Simulation summary

At the r2SCAN+D3(BJ) level, Na2PbSnCl6 (space group R3) (-3% uniaxial strain along [0001], other dimensions held) shows a calculated band gap of 3.8 eV. At the r2SCAN level, a F dopant on an O site neighboring a F dopant on an O site in monoclinic zirconium oxide shows a double donor level (+2/+1) above E_v of 4.00 eV. According to r2SCAN, InGaN2 (space group I-42d) has a magnetic moment per atom of 0.0 μB/atom. According to r2SCAN+rVV10, AgMnP2Se6 (space group C2) has a volume per atom of 24 A^3/atom. At the r2SCAN level, Pb4GeTe5 (space group R3m) shows a volume per atom of 33 A^3/atom. At the r2SCAN+rVV10 level, chalcopyrite ZnGeSb2 shows an average Bader volume of Zn of 18.7 Å³, an average Bader volume of Ge of 24.5 Å³ and an average Bader volume of Sb of 34.5 Å³. At the HSE06+BSE level, monoclinic yttrium zirconate (Y2Zr2O7) (space group C2/m) shows a binding energy of the first direct exciton of 0.701 eV and a n(589 nm) with excitonic effects of 2.007. At the HSE06 level, a vacancy on the O sublattice neighboring an Al dopant on a Si site in zircon-type ZrSiO4 shows a double donor level (+2/+1) above E_v of 0.58 eV, a double donor level (+2/+1) below E_c of 5.87 eV, a donor level (+1/0) above E_v of 3.94 eV, a donor level (+1/0) below E_c of 2.51 eV, an acceptor level (0/-1) above E_v of 4.05 eV and an acceptor level (0/-1) below E_c of 2.40 eV. According to r2SCAN, orthorhombic RhMg2Sc (space group Cmcm) has a number of electrons in occupied 3d states per Sc atom of 1.9, a band center ε_3d − E_F of occupied Sc states of -1.81 eV, a number of electrons in occupied 4d states per Rh atom of 8.8 and a band center ε_4d − E_F of occupied Rh states of -2.48 eV. At the r2SCAN level, triclinic ZnAgCuSiSTe3 (space group P1) (under biaxial strain of +0.8% in the (001) plane) shows a lowest Γ-point phonon frequency excluding acoustic modes (imaginary reported as negative) of 44.50 1/cm. At the r2SCAN+U level, tetragonal AmCrO4 (space group I41/amd) shows a magnetisation μ_0M of 0.97 T and a spin polarisation at the Fermi level of 100 %. At the r2SCAN+U level, triclinic CuY2Ge4O12 (space group P-1) shows a ⟨μ_spin(Cu)⟩ including induced moments of 1 μ_B.